Computed values

Formula, Space group, Functional, Result
Cu2 Mg1 O4, Imma, DFT-HSE06, theoretical E_gap 0.00 eV
CaSc2Rh3, P4/mmm, DFT-HSE06, average volume per atom 17.5 Å³ per atom